{"compound": "Y7Ga16Sb", "space_group": "P6/mmm", "system": "dilute Sb impurity", "method": "r2SCAN", "impurity solution enthalpy [eV]": -0.32, "dopant solution enthalpy ΔH_sol at the solid solubility limit [eV]": 0.99, "change in supercell volume induced by a single dopant atom [Å³]": 8.4, "solute-vacancy binding energy [eV]": 1.18}